First-principles data

Al2Ti3C4 (R-3m) by r²SCAN → total spin moment 0.00 μB/formula unit
PmMgGe (I4/mmm) by r²SCAN (remark: 4f moments left out) → total spin moment 0.00 μB/formula unit
PuTe2 (P4/nmm) by r2SCAN+rVV10 → total spin moment 5.14 μB/formula unit
InZrCu2 (Fm-3m) by PBE → total spin moment 0.00 μB/formula unit
rhombohedral perovskite NiPrO3 by HSE12s → total spin moment 3.0 μB/formula unit
Pt4Sb5As3 (R3) by r²SCAN → total spin moment 0.00 μB/formula unit
MnCsCl3 (R-3m) by r2SCAN+U+rVV10 → total spin moment 0.00 μB/formula unit
PtNi (P-6m2) by LDA → total spin moment 1.06 μB/formula unit